Computed values

hybrid DFT (HSE06) predicts that AlBa<sub>3</sub>N<sub>3</sub> in P-1 has a theoretical direct gap E<sub>g</sub>^dir of 1.47 eV, a theoretical SOC-corrected band gap of 1.34 eV, a density of 5.38 g/cm^3 and a ΔE vs. competing phases of 58 meV atom⁻¹. r²SCAN shifted to the HSE06 gap gives Ag3OsCl2F6 in C2/m a theoretical absorption onset relative to the band gap of 0.05 eV, a photon energy hν at the 10 per micron onset of direct absorption of 2.21 eV, a direct absorption coefficient at 589 nm of 1.6 per μm and a limiting efficiency of a 0.5-micrometre-thick solar cell based on the direct absorption spectrum of 17.8 %. r²SCAN+rVV10 with HSE06 band edges predicts that the point defect V<sub>Te</sub> in CdCu<sub>2</sub>GeTeSe<sub>3</sub> in Cm (in the growth that favours it most) (remark: further charges may be stable) has a defect formation energy at the valence band maximum (q = 0) of 1.65 eV. r²SCAN+D4 predicts that stannite-type copper cadmium tin selenide has an a-axis length of 5.829 angstrom and a c-axis length of 11.417 angstrom. In the lab, it shows a = 5.814, c = 11.47 Å (stannite, 300 K). DFT (r2SCAN) gives Cr<sub>2</sub>Ag<sub>2</sub>SiS<sub>6</sub> in C2/m a first-neighbor distance r(Si–S) of 2.30 angstrom, a first-neighbor distance r(Ag–S) of 2.37 angstrom and a first-neighbor distance r(Cr–S) of 2.38 angstrom. DFT (r2SCAN) predicts that AlIn<sub>8</sub>La<sub>2</sub> in P4/mmm has a Fermi-level DOS projected onto La 5d orbitals (per eV per La atom) of 0.48, a Fermi-level DOS projected onto La 4f orbitals (per eV per La atom) of 0.15, a Fermi-level DOS projected onto In 5s orbitals (per eV per In atom) of 0.091, a Fermi-level DOS projected onto In 5p orbitals (per eV per In atom) of 0.28 and a Fermi-level DOS projected onto Al 3p orbitals (per eV per Al atom) of 0.15. DFT (r2SCAN) gives In<sub>2</sub>Y<sub>6</sub>O in Fm-3m (remark: metallic, and in good metals electrons carry most of the heat) a ratio of bulk modulus to shear modulus of 2.03, a longitudinal speed of sound of 4.37 km/s, a transverse wave speed c<sub>T</sub> of 2.38 km/s, an average acoustic velocity of 2.66 km/s, a Debye temperature of 269 K and a minimum phonon thermal conductivity of 0.59 W/mK. HSE06 with spin–orbit coupling gives SnBa<sub>2</sub> in Pnma an intrinsic a-axis conductivity normalised by the relaxation time τ at 300 K of 0.00041 ×10¹⁸ per Ω m s, an intrinsic a-axis conductivity normalised by the relaxation time τ at 600 K of 0.046 ×10¹⁸ per Ω m s, an intrinsic a-axis conductivity normalised by the relaxation time τ at 900 K of 0.32 ×10¹⁸ per Ω m s, a b-axis electrical conductivity per relaxation time σ/τ of the undoped material at 300 K of 0.0016 ×10¹⁸ per Ω m s, a b-axis electrical conductivity per relaxation time σ/τ of the undoped material at 600 K of 0.15 ×10¹⁸ per Ω m s and a b-axis electrical conductivity per relaxation time σ/τ of the undoped material at 900 K of 0.86 ×10¹⁸ per Ω m s. BEEF-vdW predicts that PbSn<sub>5</sub>C<sub>4</sub>Ge<sub>2</sub> in P1 has a cell volume per atom of 21.1 A^3/atom. DFT (r2SCAN) predicts that AlGa<sub>2</sub>PdSc<sub>3</sub>Ge<sub>2</sub> in Amm2 has a real part of the dielectric constant at a wavelength of 633 nm of 8.1 and an absorptive part ε<sub>2</sub> of the complex permittivity for 633 nm light of 23. DFT (r2SCAN) gives a neutral Sb vacancy in CaPtSb in Pnma a total magnetic moment change ΔM upon vacancy formation of 0.00 μ_B. r²SCAN+rVV10 gives Ia-3 In<sub>2</sub>O<sub>3</sub>(110) deposited on Fd-3m C(110) a d<sub>min</sub> (film–substrate) of 1.40 angstrom. DFT (r2SCAN) predicts that AlZn<sub>2</sub>MgCa in I-4m2 (-0.75% biaxial strain in the (001) plane) has a lowest ω<sub>opt</sub>(Γ) (< 0 if imaginary) of 110.0 cm⁻¹. DFT (r2SCAN) gives Al<sub>11</sub>Zr<sub>5</sub> in P4mm a L* (CIELAB colour) of 79, an a* (CIELAB colour) of 1, a b* (CIELAB color) of 2 and a C* value in CIELAB color space of 2. DFT (r2SCAN) gives NiCo<sub>2</sub>V in R-3m (remark: without LO-TO splitting) a highest optical phonon frequency at Γ of 319 cm⁻¹. DFT (r2SCAN) gives Ti2MnFe3 in R-3m a cell volume per atom of 13.5 A^3/atom.